Calculated properties

[HSE06] Sr2In3GaO8 (R-3m): unit cell volume (hexagonal axes) = 604.0 Å³, number of formula units Z = 3
[HSE06] BaGd2O3 (P-3m1) (remark: not the ground state): unit cell volume = 99.03 Å³, number of atoms in the cell = 6, volume per atom = 16.51 Å³
[PBEsol] diamond-cubic Ge (Fd-3m): cell volume V = 184.0 Å³, number of atoms in the cell = 8
[r²SCAN+rVV10] KPbBi (Pnma): unit cell volume (Z = 4) = 470.8 Å³
[PET-OMAD-S (machine-learned potential)] rock-salt ZrC (Fm-3m): conventional cell volume = 101.7 Å³, number of atoms in the cell = 8, volume per atom = 12.72 Å³
[r2SCAN] Y4BiSeS2 (P2/m): volume of the unit cell (8 atoms) = 194.4 Å³
[PBEsol] Sr2TiN2Br2 (I4/mmm): conventional cell volume (Z = 2) = 273.7 Å³, volume per atom = 19.55 Å³
[MACE-MPA-0 (machine-learned potential)] TaTi4Pt3 (Cmmm) (remark: doubtful: it relaxed to a cell whose proportions differ from the given one's by over 8%): volume of the unit cell = 257.5 Å³, number of formula units Z = 2
[PBEsol] NiRhPb3 (Pnma): unit cell volume (Z = 4) = 430.2 Å³
[r2SCAN] Ca2CuGe (Amm2): cell volume V (Z = 2) = 196.5 Å³, volume per atom = 24.56 Å³
[PBEsol+D3(BJ)] MgZnO2 (P4/mmm): conventional cell volume = 37.34 Å³, number of formula units Z = 1, volume per atom = 9.335 Å³
[SevenNet-0 (machine-learned potential)] TaAu3Al2 (P4/mmm): conventional cell volume (6 atoms) = 103.2 Å³, volume per atom = 17.20 Å³
[r²SCAN+rVV10] MgZn3S2Se2 (R3m): conventional cell volume (hexagonal axes) = 519.6 Å³, number of atoms in the cell = 24, volume per atom = 21.65 Å³
[PET-OMAD-S (machine-learned potential)] Ca2GaSb (Amm2): volume of the conventional unit cell = 215.5 Å³, number of formula units Z = 2
[PBEsol] Sc4AlBiN2 (Amm2): unit cell volume = 265.0 Å³, number of atoms in the cell = 16
[PBEsol] Mg2Ni3P (P63/mmc): unit cell volume = 150.4 Å³, number of formula units Z = 2
[HSE06] KClF2 (R-3m) (remark: doubtful: the cell's symmetry or starting geometry may have kept it from a lower structure): volume of the conventional unit cell (hexagonal axes) = 281.2 Å³, number of formula units Z = 3
[PBEsol] MoCrRu4ZnAl (P4/mmm): volume of the unit cell (8 atoms) = 106.9 Å³, volume per atom = 13.36 Å³
[r²SCAN+rVV10] A15 Ti3Hg (Pm-3n): conventional cell volume = 136.6 Å³, number of formula units Z = 2
[r²SCAN+rVV10] AgRh2Ir3Sb4Se8 (P-3): conventional cell volume = 720.4 Å³, number of atoms in the cell = 36
[r2SCAN] CaSc3O5 (Cmcm): unit cell volume (36 atoms) = 423.4 Å³, volume per atom = 11.76 Å³
[HSE06] In4AlPSb4 (R3m): unit cell volume (hexagonal axes) = 958.6 Å³, number of atoms in the cell = 30, volume per atom = 31.95 Å³
[r²SCAN+U] Cu2Ti5O11 (C2/m): unit cell volume (Z = 4) = 915.1 Å³, volume per atom = 12.71 Å³
[PBE] Mg3CdZn4Se8 (Pm): cell volume = 409.8 Å³, number of formula units Z = 1